Calculated properties

MgZn3Se4 [P-4m2] / PET-OMat-S (machine-learned potential) / elastic constant C44: 31.52 GPa / Poisson's ratio (Hill average): 0.303 / longitudinal speed of sound in a polycrystal: 4.308 km/s / transverse speed of sound in a polycrystal: 2.291 km/s / elastic Debye temperature: 262.7 K
NaHg2GaTe4 [I-42m] / MACE-MPA-0 (machine-learned potential) / elastic constant C44: 11.64 GPa / Poisson's ratio (Hill average): 0.354 / longitudinal speed of sound in a polycrystal: 2.622 km/s / transverse speed of sound in a polycrystal: 1.245 km/s / elastic Debye temperature: 125.7 K
Cu2Zn3 [R-3m] / PET-MAD-S 1.6 (machine-learned potential) / elastic constant C44: 32.70 GPa / Poisson's ratio (Hill average): 0.363 / longitudinal speed of sound in a polycrystal: 4.279 km/s / transverse speed of sound in a polycrystal: 1.982 km/s / elastic Debye temperature: 284.9 K
ordered Mg0.25Hg0.75Te [P-4m2] / PET-OMat-S (machine-learned potential) / elastic constant C44: 19.33 GPa / Poisson's ratio (Hill average): 0.315 / longitudinal speed of sound in a polycrystal: 2.810 km/s / transverse speed of sound in a polycrystal: 1.461 km/s / elastic Debye temperature: 146.9 K
La12NiAuIn4 [P-62m] / PET-OMat-S (machine-learned potential) / elastic constant C44: 16.77 GPa / Poisson's ratio (Hill average): 0.346 / longitudinal speed of sound in a polycrystal: 2.748 km/s / transverse speed of sound in a polycrystal: 1.333 km/s / elastic Debye temperature: 140.6 K
MoVAl6 [P4/mmm] / PET-MAD-S 1.6 (machine-learned potential) / elastic constant C44: 100.4 GPa / Poisson's ratio (Hill average): 0.211
Cu5SnSi [P4/mmm] / PET-OMat-S (machine-learned potential) / elastic constant C44: 39.99 GPa / Poisson's ratio (Hill average): 0.359 / longitudinal speed of sound in a polycrystal: 4.541 km/s / transverse speed of sound in a polycrystal: 2.128 km/s / elastic Debye temperature: 293.9 K
MgYCuAs2 [P3m1] / PET-OMAD-S (machine-learned potential) / elastic constant C44: 35.73 GPa / highest zone-centre vibration of the computed cell: 317.8 cm⁻¹ / Poisson's ratio (Hill average): 0.269 / longitudinal speed of sound in a polycrystal: 4.821 km/s / transverse speed of sound in a polycrystal: 2.709 km/s / elastic Debye temperature: 330.4 K
Rb2PbF2Cl2 [I4/mmm] / SevenNet-l3i5 (machine-learned potential) / elastic constant C44: 6.17 GPa / Poisson's ratio (Hill average): 0.281 / longitudinal speed of sound in a polycrystal: 3.050 km/s / transverse speed of sound in a polycrystal: 1.684 km/s / elastic Debye temperature: 181.3 K
Ga2InNAs2 [P3m1] / PET-OMat-S (machine-learned potential) / elastic constant C44: 23.66 GPa / Poisson's ratio (Hill average): 0.413 / Vickers hardness (empirical estimate): 1.743 GPa
ordered Mg0.4Zn0.6O [I-4m2] / PET-OMAD-S+D3(BJ) (machine-learned potential) / elastic constant C44: 63.38 GPa / Poisson's ratio (Hill average): 0.367 / longitudinal speed of sound in a polycrystal: 6.433 km/s / transverse speed of sound in a polycrystal: 2.950 km/s / elastic Debye temperature: 436.9 K
AuCu5P [P4/mmm] / PET-OMat-S (machine-learned potential) / elastic constant C44: 33.54 GPa / Poisson's ratio (Hill average): 0.383 / longitudinal speed of sound in a polycrystal: 4.203 km/s / transverse speed of sound in a polycrystal: 1.829 km/s / elastic Debye temperature: 257.8 K
Y4AlP5 [I4/m] / PET-OMAD-S (machine-learned potential) / elastic constant C44: 36.82 GPa / Poisson's ratio (Hill average): 0.261 / longitudinal speed of sound in a polycrystal: 6.093 km/s / transverse speed of sound in a polycrystal: 3.466 km/s / elastic Debye temperature: 415.5 K
ScCdPt2In2 [P-4m2] / PET-OMAD-S (machine-learned potential) / elastic constant C44: 13.10 GPa / Poisson's ratio (Hill average): 0.414 / longitudinal speed of sound in a polycrystal: 3.473 km/s / transverse speed of sound in a polycrystal: 1.332 km/s / elastic Debye temperature: 161.8 K
Ti2PtNiAl2 [P-6m2] / SevenNet-l3i5 (machine-learned potential) / elastic constant C44: 33.68 GPa / Poisson's ratio (Hill average): 0.392 / longitudinal speed of sound in a polycrystal: 5.261 km/s / transverse speed of sound in a polycrystal: 2.218 km/s / elastic Debye temperature: 303.7 K
Ta3Ni2 [I4/mmm] / PET-OMat-S (machine-learned potential) / elastic constant C44: 82.74 GPa / Poisson's ratio (Hill average): 0.398
ZnAu3 [Pm-3m] / HSEsol / elastic constant C44: 41.06 GPa / Poisson's ratio (Hill average): 0.419 / longitudinal speed of sound in a polycrystal: 3.403 km/s / transverse speed of sound in a polycrystal: 1.267 km/s / elastic Debye temperature: 169.2 K
Co4PtNi [P6/mmm] / PET-OMat-S (machine-learned potential) / elastic constant C44: 38.51 GPa / Poisson's ratio (Hill average): 0.333 / longitudinal speed of sound in a polycrystal: 5.024 km/s / transverse speed of sound in a polycrystal: 2.515 km/s / elastic Debye temperature: 368.0 K
ordered Mg0.8Hg0.2S [R3m] / PET-MAD-S 1.6 (machine-learned potential) / elastic constant C44: 17.07 GPa / Poisson's ratio (Hill average): 0.351 / longitudinal speed of sound in a polycrystal: 5.039 km/s / transverse speed of sound in a polycrystal: 2.415 km/s / elastic Debye temperature: 282.7 K
TiNbGe [P-62m] / MACE-MPA-0 (machine-learned potential) / elastic constant C44: 122.6 GPa / Poisson's ratio (Hill average): 0.277 / longitudinal speed of sound in a polycrystal: 6.559 km/s / transverse speed of sound in a polycrystal: 3.644 km/s / elastic Debye temperature: 476.9 K
CaIn [Pm-3m] / DFT-LDA / elastic constant C44: 43.84 GPa / Poisson's ratio (Hill average): 0.272
Cd2HgZn3S6 [P3m1] / PET-MAD-S 1.6+D3(BJ) (machine-learned potential) / elastic constant C44: 16.82 GPa / Poisson's ratio (Hill average): 0.360 / longitudinal speed of sound in a polycrystal: 4.307 km/s / transverse speed of sound in a polycrystal: 2.014 km/s / elastic Debye temperature: 240.5 K
Pt5SiP [P4/mmm] / MACE-MPA-0 (machine-learned potential) / elastic constant C44: 38.38 GPa / Poisson's ratio (Hill average): 0.403
CoB2PbO6 [R-3] / PET-OMat-S (machine-learned potential) / elastic constant C44: 48.56 GPa / Poisson's ratio (Hill average): 0.287 / longitudinal speed of sound in a polycrystal: 5.715 km/s / transverse speed of sound in a polycrystal: 3.121 km/s / elastic Debye temperature: 471.6 K